First-principles data

Pb substituting for Ta (7-fold site) in B4Ta3 in Immm (1/15 substitution) was studied in r2SCAN+SOC, where its density of states within about 0.4 eV of the Fermi energy equals 0.269 states/eV per atom.
A F self-interstitial in AsFS in P21/m (at the chemical potential limit most favorable to the defect) was studied in r2SCAN+rVV10 with HSE06 band edges, where its formation energy in the +1 charge state with the Fermi level at the valence band maximum equals 0.45 eV, its formation energy in the 0 charge state with the Fermi level at the valence band maximum equals 1.37 eV and its formation energy in the -1 charge state with the Fermi level at the valence band maximum equals 2.50 eV.
Sr3Pd2Si4 in C2/m was studied in r²SCAN, where its mean Bader basin volume V_Bader of Sr equals 19.4 Å^3, its mean Bader basin volume V_Bader of Pd equals 27.5 Å^3 and its mean Bader basin volume V_Bader of Si equals 24.3 Å^3.
Al5NiPt2Ru2 in P4/mmm was studied in WC, where its density of states within about 0.4 eV of the Fermi energy equals 0.404 states/eV per atom.
Within r2SCAN+rVV10, MgZnSe2 in I-42d is found to have a conduction-band effective mass parallel to the ab plane of 0.18 m_0 and an electron m* (∥ c) of 0.18 m_0.
Zn_i diffusion in ordered Cd0.2Zn0.8Se in R3m (ion charge: 2, path: the easiest) was studied in r2SCAN on a learned potential's paths, where its migration barrier equals 0.76 eV.
Within r2SCAN+rVV10 with HSE06 band edges, I substituting for Te in BiGeTe3 in P-31m (at the chemical potential limit most favorable to the defect) is found to have a formation energy in the +1 charge state with the Fermi level at the valence band maximum of 0.71 eV, a formation energy in the 0 charge state with the Fermi level at the valence band maximum of 1.43 eV and a formation energy in the -1 charge state with the Fermi level at the valence band maximum of 1.79 eV.
Within r2SCAN+rVV10, Ag2CdGeTe3Se in Cm is found to have an average Ag Bader charge of 0.18 e, an average Cd Bader charge of 0.66 e, an average Ge Bader charge of 0.61 e, an average Te Bader charge of -0.33 e and an average Se Bader charge of -0.62 e.
As4Cu3F6O6 in I23 was studied in r2SCAN+U, where its first-neighbor distance r(As–O) equals 1.81 Å and its first-neighbor distance r(Cu–F) equals 1.87 Å.
CaF5Ga in C2/c was studied in r²SCAN, where its one-dimensional rms displacement of Ca atoms at 0 K equals 0.047 Å, its one-dimensional rms displacement of Ga atoms at 0 K equals 0.037 Å and its one-dimensional rms displacement of F atoms at 0 K equals 0.069 Å.
Within LDA, HNaTe in P21/m is found to have an effective mass of electrons of 0.44 m_0.
Tb3CrSe6 in Pnnm was studied in r2SCAN shifted to the HSE06 gap, where its refractive index along the a axis at 589 nm equals 3.35, its index of refraction along b at a wavelength of 589 nm equals 3.46 and its refractive index nc at 589 nm equals 3.58.
Ag3BaGa in Fmm2 was studied in r²SCAN, where its Fermi-level DOS projected onto Ba 5d orbitals (per eV per Ba atom) equals 0.61, its Fermi-level DOS projected onto Ag 4d orbitals (per eV per Ag atom) equals 0.042, its Fermi-level DOS projected onto Ga 4s orbitals (per eV per Ga atom) equals 0.063 and its Fermi-level DOS projected onto Ga 4p orbitals (per eV per Ga atom) equals 0.85.
Within r2SCAN + spin-orbit coupling, CoGaRh6 in C2/m is found to have an orbital moment μL of Co for b-axis magnetisation of 0.083 μB.
Within r²SCAN, B2MoRu5Sc2 in P4/mbm is found to have an unscreened free-carrier plasma energy ħω_p of 3.63 eV, a lowest bare plasma energy over all polarisations of 2.67 eV, a position of the lowest plasmon resonance of 17.12 eV, a solar energy absorption of an opaque layer of 43 %, a luminous transmittance of a 10 nm thick film of 13 % and a hyperbolic spectral bandwidth Δ(ħω) of 0.00 eV.
FeGeScSe5 in P-1 was studied in r2SCAN+rVV10, where its theoretical density equals 4.88 g/cm^3, its decomposition energy (negative if stable) equals 59 meV per atom, its cohesive energy Ec equals 4.13 eV per atom and its DOS(EF) equals 0.17 per eV per atom.